Simulation summary

BaB2Se6 (Cmce), holes / r2SCAN+SOC / Seebeck coefficient S at T = 900 K and doping concentration 1e+18 cm⁻³: 658 μV/K / Seebeck coefficient S at T = 900 K and doping concentration 1e+19 cm⁻³: 460 μV/K / Seebeck coefficient S at T = 900 K and doping concentration 1e+20 cm⁻³: 270 μV/K / Seebeck coefficient S at T = 900 K and doping concentration 1e+21 cm⁻³: 112 μV/K
Li2Ce2Ge3 (No. 63) / r2SCAN meta-GGA / net magnetization: 0.00 μ_B/atom
Ti2Co6C (Fm-3m) / r2SCAN meta-GGA / imaginary part of the interband dielectric function at 0.5 eV: 32 / imaginary part of the interband dielectric function at 0.75 eV: 25 / imaginary part of the interband dielectric function at 1 eV: 34 / imaginary part of the interband dielectric function at 1.25 eV: 36 / imaginary part of the interband dielectric function at 1.5 eV: 38 / imaginary part of the interband dielectric function at 2 eV: 46
Hg2Sn2BiAs3 (No. 5) / TASK / density of states within about 0.4 eV of the Fermi energy: 0.062 states/eV per atom
HfSiO4 (No. 141), pair made of interstitial H and a vacancy on the Hf sublattice / r2SCAN meta-GGA (remark: the host may rearrange around v_Hf–H_i(+1)) / metastable E(+1/0) - E_VBM: 0.52 eV
KCeMo2O8 (No. 164) / HSE06 hybrid DFT / calculated VBM–CBM gap: 3.02 eV
SrScPt2In (No. 119) / r2SCAN meta-GGA / imaginary part of the interband dielectric function at 3 eV: 12 / imaginary part of the interband dielectric function at 5 eV: 6.3
Ni3RhB2 (C2/m) / r2SCAN meta-GGA / imaginary part of the interband dielectric function at 0.5 eV: 68 / imaginary part of the interband dielectric function at 0.75 eV: 46 / imaginary part of the interband dielectric function at 1 eV: 35 / imaginary part of the interband dielectric function at 1.25 eV: 24 / imaginary part of the interband dielectric function at 1.5 eV: 21 / imaginary part of the interband dielectric function at 2 eV: 18